DFT results

[r2SCAN+U] hexagonal InMnO3 in P6_3cm: opposite-spin valence band edge below the VBM = 0.49 eV, opposite-spin conduction band edge above the CBM = 0.61 eV
[r2SCAN+rVV10] C10H24Cl3CuN in P-1: opposite-spin valence band edge below the VBM = 0.55 eV, opposite-spin conduction band edge above the CBM = 4.04 eV
[r2SCAN+U] Sr(VO)2(PO4)2 in Fdd2: opposite-spin valence band edge below the VBM = 1.39 eV, opposite-spin conduction band edge above the CBM = 0.83 eV
[r2SCAN+U] U3MgBa4O12 in C2/m: opposite-spin valence band edge below the VBM = 2.56 eV, opposite-spin conduction band edge above the CBM = 0.35 eV
[r²SCAN] Eu2BiNbO6 in C2/m: opposite-spin valence band edge below the VBM = 2.33 eV, opposite-spin conduction band edge above the CBM = 0.04 eV
[r²SCAN] EuHCl in P4/nmm: opposite-spin valence band edge below the VBM = 3.46 eV, opposite-spin conduction band edge above the CBM = 0.46 eV
[r²SCAN] RhIn3Na3O8 in R-3m: opposite-spin valence band edge below the VBM = 0.22 eV, opposite-spin conduction band edge above the CBM = 1.98 eV
[r²SCAN] GaZn3GdBaO7 in P6_3mc: opposite-spin valence band edge below the VBM = 0.15 eV, opposite-spin conduction band edge above the CBM = 0.06 eV
[r2SCAN+rVV10] FrEuCl3 in P4/mbm: opposite-spin valence band edge below the VBM = 4.67 eV, opposite-spin conduction band edge above the CBM = 0.11 eV
[r2SCAN+rVV10] UCaBr6 in C2/c: opposite-spin valence band edge below the VBM = 1.47 eV, opposite-spin conduction band edge above the CBM = 0.86 eV
[r2SCAN+rVV10] GdKSiTe4 in P2_1: opposite-spin valence band edge below the VBM = 0.02 eV, opposite-spin conduction band edge above the CBM = 0.18 eV
[r2SCAN+U] NpLiCsCl6 in P-31c: opposite-spin valence band edge below the VBM = 0.57 eV, opposite-spin conduction band edge above the CBM = 0.67 eV